BaRe2O7 (space group C2/c); r²SCAN; conventional cell volume: 502.4 Å³; number of formula units Z: 4
PbCdSn2Te4 (space group P2/m); DFT-LDA; conventional cell volume: 239.9 Å³; number of atoms in the cell: 8; volume per atom: 29.98 Å³
YGaAlN3 (space group P3m1); GGA-PBEsol; volume of the unit cell: 78.46 Å³; number of atoms in the cell: 6
Fe3Pt5Co2 (space group P2/m); GGA-PBEsol; unit cell volume: 132.4 Å³; number of formula units Z: 1
SnPb5Si2 (space group Amm2); GGA-PBEsol; conventional cell volume (16 atoms): 549.9 Å³
Li3NbO8 (space group I-42m); MACE-MPA-0 (machine-learned potential); cell volume (24 atoms): 275.8 Å³
Sr7Sn(BO3)6 (space group R-3); r²SCAN; cell volume (hexagonal axes, Z = 3): 1246 Å³
Pb2ZrHfO6 (space group I4mm); SevenNet-l3i5 (machine-learned potential); cell volume: 297.1 Å³; number of formula units Z: 2